Computed values

Compound, Symmetry, Functional, Result
K2LiCrF6, P4/mmm, r2SCAN+U, unit cell volume 132.8 Å³; number of atoms in the cell 10; volume per atom 13.28 Å³
fcc Ag, -, PET-OMat-S (machine-learned potential), volume of the conventional unit cell 71.45 Å³; number of atoms in the cell 4; volume per atom 17.86 Å³
KCuO2, "Pmmm, no. 47", r²SCAN, cell volume V 56.12 Å³; number of formula units Z 1
Sr2Pd2In, C2/c, r²SCAN, volume of the unit cell 514.0 Å³; number of formula units Z 4
IrB2, "Pmmn, no. 59", r²SCAN, cell volume V 57.48 Å³; number of atoms in the cell 6; volume per atom 9.580 Å³
NbMo2, "Fd-3m, no. 227", OFR2, unit cell volume (24 atoms) 404.7 Å³
Ca2CoNaN, "P4/mmm, no. 123", GGA-PBEsol, cell volume V 93.89 Å³; number of formula units Z 1; volume per atom 18.78 Å³
Na3TbCl6, P-3c1, r2SCAN+rVV10, volume of the unit cell (Z = 6) 1519 Å³
Ti12BCSi4, "P-62m, no. 189", SevenNet-l3i5 (machine-learned potential), cell volume V (18 atoms) 260.7 Å³
NaV6S8, "P2, no. 3", r²SCAN, conventional cell volume 263.6 Å³; number of atoms in the cell 15; volume per atom 17.57 Å³
CaNi2(P2O7)2, "P1, no. 1", r2SCAN+U, conventional cell volume 248.0 Å³; number of formula units Z 1
Sc2Ti2WAl3, I-4m2, HSE, cell volume (Z = 2) 276.7 Å³
KNb3O7, "Pmmm, no. 47", r²SCAN, unit-cell volume 134.3 Å³; number of atoms in the cell 11
C32H32N6O2, "P-1, no. 2", r2SCAN+rVV10, unit-cell volume 658.8 Å³; number of atoms in the cell 72
wurtzite ZnSe, P63mc, GGA-PBEsol, volume of the conventional unit cell 89.85 Å³; number of formula units Z 2
Rb6Au2Se, Immm, r2SCAN+rVV10, conventional cell volume (18 atoms) 804.4 Å³